Simulation summary

## monoclinic Sc2FeSi2 (C2/m)
r2SCAN meta-GGA results
unit-cell volume (Z = 4): 329.2 Å³

## tetragonal Ti2MoCo (P4/mmm)
GGA-PBEsol results
cell volume (4 atoms): 56.06 Å³

## rhombohedral AlBAsSb (R3m)
OFR2 results
volume of the conventional unit cell (hexagonal axes): 252.9 Å³
number of atoms in the cell: 12

## cubic Be4Se3O (P-43m)
mBEEF results
conventional cell volume: 112.2 Å³
number of formula units Z: 1